{"compound": "Si37C63 glass (at.%, density 2.143 g/cm³)", "method": "r2SCAN+rVV10", "remark": "a learned potential made the glass; this method failed its lab check; its conductivities tend to be low", "harmonic Allen-Feldman heat conductivity at 300 K [W m-1 K-1]": 0.918, "thermal diffusivity a (T = 300 K) [mm²/s]": 0.543}
{"compound": "(Al2O3)0.528(ZrO2)0.425(Nb2O5)0.047 glass", "method": "r2SCAN+rVV10", "remark": "a learned potential made the glass; this method failed its lab check; its conductivities tend to be low", "harmonic Allen-Feldman heat conductivity at 300 K [W m-1 K-1]": 1.18, "thermal diffusivity a (T = 300 K) [mm²/s]": 0.472}